{"compound": "Ag1 Mg5", "space_group": "#155", "method": "r2SCAN", "volume of the unit cell (hexagonal axes, Z = 3) [Å³]": 372.2}
{"compound": "Ga2 Mo1 Ti3", "space_group": "#65", "method": "r2SCAN", "volume of the unit cell (12 atoms) [Å³]": 187.4}
{"compound": "HfAl2", "space_group": "Cmmm", "method": "HSE06", "volume of the unit cell [Å³]": 211.1, "number of atoms in the cell": 12}
{"compound": "B3 AlAs", "method": "GFN1-xTB (tight binding)", "volume of the unit cell (Z = 4) [Å³]": 173.6}
{"compound": "Hf3ZrO8", "space_group": "Amm2", "method": "PET-OMAD-S (machine-learned potential)", "volume of the unit cell [Å³]": 262.1, "number of formula units Z": 2, "volume per atom [Å³]": 10.92}
{"compound": "Hf2Ag", "space_group": "I4/mmm", "method": "PET-OMAD-S (machine-learned potential)", "volume of the unit cell (6 atoms) [Å³]": 119.7, "volume per atom [Å³]": 19.95}
{"compound": "AgAuCaGeTe4", "space_group": "I-4", "method": "r2SCAN0", "volume of the unit cell [Å³]": 539.4, "number of formula units Z": 2}
{"compound": "C15 ZrFe2", "space_group": "#227", "method": "RPBE", "volume of the unit cell (24 atoms) [Å³]": 358.3}
{"compound": "Y2Pt9Ge", "space_group": "P4/mmm", "method": "r2SCAN", "volume of the unit cell (12 atoms) [Å³]": 198.5}
{"compound": "Ca1 Pd2 Si1", "space_group": "#62", "method": "r2SCAN", "volume of the unit cell [Å³]": 282.6, "number of atoms in the cell": 16}
{"compound": "Ba2TaTiO6", "space_group": "P4/mmm", "method": "optB88-vdW", "volume of the unit cell (10 atoms) [Å³]": 135.3}
{"compound": "C16H12F16I2N2", "space_group": "#2", "method": "r2SCAN+rVV10", "volume of the unit cell (Z = 1) [Å³]": 553.9}
{"compound": "La2 Sb1 Te1", "space_group": "#227", "method": "PET-MAD-S 1.6 (machine-learned potential)", "volume of the unit cell (Z = 16) [Å³]": 2217, "volume per atom [Å³]": 34.63}
{"compound": "full-Heusler Sr2AuBi", "method": "r2SCAN", "volume of the unit cell (Z = 4) [Å³]": 506.2, "volume per atom [Å³]": 31.64}
{"compound": "B4 U1", "space_group": "#127", "method": "PBE", "volume of the unit cell (20 atoms) [Å³]": 195.8, "volume per atom [Å³]": 9.790}
{"compound": "PtRu2Ni", "space_group": "P-6m2", "method": "PBEsol", "volume of the unit cell [Å³]": 52.60, "number of atoms in the cell": 4}
{"compound": "Cl6 Cs1 In2 Rb1", "space_group": "#8", "method": "PBEsol", "volume of the unit cell [Å³]": 727.0, "number of formula units Z": 2}
{"compound": "Al2 Nb1 Ti3", "space_group": "#123", "method": "LDA", "volume of the unit cell (Z = 1) [Å³]": 94.41}
{"compound": "C1 Hf1 Nb1", "space_group": "#62", "method": "r2SCAN", "volume of the unit cell (Z = 4) [Å³]": 181.9}
{"compound": "Al6GaP4As3", "space_group": "R3m", "method": "PBEsol", "volume of the unit cell (hexagonal axes) [Å³]": 901.0, "number of formula units Z": 3}
{"compound": "Al1 Bi3 Sc2", "space_group": "#187", "method": "MACE-MPA-0 (machine-learned potential)", "volume of the unit cell (Z = 1) [Å³]": 167.4, "volume per atom [Å³]": 27.89}
{"compound": "B5 Ce1 Ta4", "space_group": "#65", "method": "PBE", "volume of the unit cell (40 atoms) [Å³]": 514.4}
{"compound": "C1 Cu1 Ta2", "space_group": "#194", "method": "r2SCAN", "volume of the unit cell (Z = 2) [Å³]": 109.8}
{"compound": "Bi2 Ge2 Se5", "space_group": "#160", "method": "rev-vdW-DF2", "volume of the unit cell (hexagonal axes, 27 atoms) [Å³]": 745.0}